Calculated properties

When PtAuZn2 [P4/mmm] is calculated with r²SCAN, the net transport spin polarization along the majority-spin direction is 0.0 %.
We ran r²SCAN on MgAu2Ga [P63/mmc] and found that its net transport spin polarization along the majority-spin direction is 0.0 %, its lowest Drude plasma frequency in any crystal direction is 4.25 eV, its ωp (maximum over directions) is 7.30 eV, its ρλ is 14.3 10⁻¹⁶ Ω m², its resistivity × electron MFP, best axis is 11.5 10⁻¹⁶ Ω m² and its resistivity–mean free path product along the least favorable axis is 27.4 10⁻¹⁶ Ω m².
We ran r²SCAN on ScNiAl2 [Cmcm] and found that its net transport spin polarization along the majority-spin direction is 0.0 %.
We ran GGA-PBE on half-Heusler YAuPb and found that its net transport spin polarization along the majority-spin direction is 0.0 %.
We ran r2SCAN+rVV10 on Ba2SrCrN3 [P21/m] and found that its net transport spin polarization along the majority-spin direction is 0.0 %, its RMS Fermi velocity vF,rms is 3.24 10⁵ m/s, its lowest Drude plasma frequency in any crystal direction is 0.32 eV, its ρλ is 104.0 10⁻¹⁶ Ω m², its resistivity × electron MFP, best axis is 38.0 10⁻¹⁶ Ω m² and its largest principal plasma frequency is 2.12 eV.
When Zr2Ir [I4/mcm] is calculated with r2SCAN+rVV10, the net transport spin polarization along the majority-spin direction is 0.0 %.
When CoCuAl2 [Fm-3m] is calculated with r²SCAN, the net transport spin polarization along the majority-spin direction is 0.0 %, the lowest Drude plasma frequency in any crystal direction is 4.41 eV, the ωp (maximum over directions) is 4.41 eV, the ⟨ρλ⟩ is 13.7 10⁻¹⁶ Ω m², the resistivity × electron MFP, best axis is 13.7 10⁻¹⁶ Ω m² and the resistivity–mean free path product along the least favorable axis is 13.7 10⁻¹⁶ Ω m².
When PdTa2Se5 [Cmcm] is calculated with r2SCAN+rVV10, the net transport spin polarization along the majority-spin direction is 0.0 %, the RMS Fermi velocity vF,rms is 2.08 10⁵ m/s, the lowest Drude plasma frequency in any crystal direction is 0.32 eV, the ρλ is 185.4 10⁻¹⁶ Ω m², the resistivity × electron MFP, best axis is 82.4 10⁻¹⁶ Ω m² and the resistivity–mean free path product along the least favorable axis is 634.9 10⁻¹⁶ Ω m².
When TiS [P63/mmc] is calculated with r2SCAN+rVV10, the net transport spin polarization along the majority-spin direction is 0.0 %.
We ran r2SCAN+rVV10 on KW3O9 [P6/mmm] and found that its net transport spin polarization along the majority-spin direction is 0.0 %, its RMS Fermi velocity vF,rms is 8.10 10⁵ m/s, its lowest Drude plasma frequency in any crystal direction is 2.85 eV, its ρλ is 31.4 10⁻¹⁶ Ω m², its resistivity × electron MFP, best axis is 18.2 10⁻¹⁶ Ω m² and its resistivity–mean free path product along the least favorable axis is 49.0 10⁻¹⁶ Ω m².
When ReNi4 [I4/m] is calculated with GGA-PBE, the net transport spin polarization along the majority-spin direction is 0.0 %.